Calculated properties

1. orthorhombic AsPRu in Pmn2_1: r2SCAN+rVV10 cell volume per atom 16 Å³ per atom
2. monoclinic GeO6Si2 in C2, (001) plane strained biaxially by +1.6%: PBEsol calculated minimum direct energy gap 4.644 eV